Simulation summary

When BaLaAu2Zn2 [P-3m1] is calculated with DFT-r2SCAN, the ε_2^inter(3 eV) is 4.2 and the ε_2^inter(5 eV) is 7.9.

When Ba2AgSn7 [P-4m2] is calculated with DFT-r2SCAN, the ε_2^inter(0.5 eV) is 31, the ε_2^inter(0.75 eV) is 26, the ε_2^inter(1 eV) is 26, the ε_2^inter(1.25 eV) is 31, the ε_2^inter(1.5 eV) is 28 and the ε_2^inter(2 eV) is 22.

When orthorhombic ordered Mg2.75Zn2.25Cu [Cmmm, orthorhombic] is calculated with DFT-r2SCAN, the ε_2^inter(3 eV) is 6.1 and the ε_2^inter(5 eV) is 2.0.

We ran DFT-r2SCAN on orthorhombic Ba2CuNi2 [Immm, orthorhombic] and found that its ε_2^inter(0.5 eV) is 38, its ε_2^inter(0.75 eV) is 32, its ε_2^inter(1 eV) is 27, its ε_2^inter(1.25 eV) is 21, its ε_2^inter(1.5 eV) is 19 and its ε_2^inter(2 eV) is 17.

When Zr4PdAu [Cmmm] is calculated with DFT-r2SCAN, the ε_2^inter(3 eV) is 16 and the ε_2^inter(5 eV) is 9.7.

We ran DFT-r2SCAN on tetragonal Mn8N [I4/mmm, tetragonal] and found that its ε_2^inter(0.5 eV) is 69, its ε_2^inter(0.75 eV) is 25, its ε_2^inter(1 eV) is 19, its ε_2^inter(1.25 eV) is 14, its ε_2^inter(1.5 eV) is 15 and its ε_2^inter(2 eV) is 12.

When CaCu4Zn8 [I4/mmm] is calculated with DFT-r2SCAN, the ε_2^inter(0.5 eV) is 168, the ε_2^inter(0.75 eV) is 68, the ε_2^inter(1 eV) is 50, the ε_2^inter(1.25 eV) is 36, the ε_2^inter(1.5 eV) is 21 and the ε_2^inter(2 eV) is 13.

When rhombohedral In4MgSc2Y [R-3m, rhombohedral] is calculated with DFT-r2SCAN, the ε_2^inter(0.5 eV) is 71, the ε_2^inter(0.75 eV) is 42, the ε_2^inter(1 eV) is 41, the ε_2^inter(1.25 eV) is 30, the ε_2^inter(1.5 eV) is 28 and the ε_2^inter(2 eV) is 22.

When tetragonal GeNb3 [I-4, tetragonal] is calculated with DFT-r2SCAN, the ε_2^inter(0.5 eV) is 98, the ε_2^inter(0.75 eV) is 68, the ε_2^inter(1 eV) is 50, the ε_2^inter(1.25 eV) is 39, the ε_2^inter(1.5 eV) is 33 and the ε_2^inter(2 eV) is 25.

When TiSbTe4 [C2/m] is calculated with r²SCAN+rVV10, the ε_2^inter(3 eV) is 17 and the ε_2^inter(5 eV) is 5.4.

When tetragonal AlCSnY2 [P4/mmm, tetragonal] is calculated with DFT-r2SCAN, the ε_2^inter(0.5 eV) is 28, the ε_2^inter(0.75 eV) is 22, the ε_2^inter(1 eV) is 18, the ε_2^inter(1.25 eV) is 19, the ε_2^inter(1.5 eV) is 17 and the ε_2^inter(2 eV) is 19.

We ran DFT-r2SCAN on Ca5Zn4Ge [P4/mmm] and found that its ε_2^inter(3 eV) is 6.1 and its ε_2^inter(5 eV) is 4.1.

We ran DFT-r2SCAN on orthorhombic Al4Sr3Zn [Pmmn, orthorhombic] and found that its ε_2^inter(3 eV) is 13 and its ε_2^inter(5 eV) is 4.0.

When hexagonal CuGe3La2 [P-6m2, hexagonal] is calculated with DFT-r2SCAN, the ε_2^inter(0.5 eV) is 29, the ε_2^inter(0.75 eV) is 28, the ε_2^inter(1 eV) is 27, the ε_2^inter(1.25 eV) is 27, the ε_2^inter(1.5 eV) is 22 and the ε_2^inter(2 eV) is 23.

We ran DFT-r2SCAN on orthorhombic Al3BaPd2 [Cmcm, orthorhombic] and found that its ε_2^inter(0.5 eV) is 64, its ε_2^inter(0.75 eV) is 48, its ε_2^inter(1 eV) is 35, its ε_2^inter(1.25 eV) is 24, its ε_2^inter(1.5 eV) is 21 and its ε_2^inter(2 eV) is 15.

We ran DFT-r2SCAN on orthorhombic Ca3Ni4P4 [Immm, orthorhombic] and found that its ε_2^inter(0.5 eV) is 42, its ε_2^inter(0.75 eV) is 22, its ε_2^inter(1 eV) is 15, its ε_2^inter(1.25 eV) is 16, its ε_2^inter(1.5 eV) is 15 and its ε_2^inter(2 eV) is 11.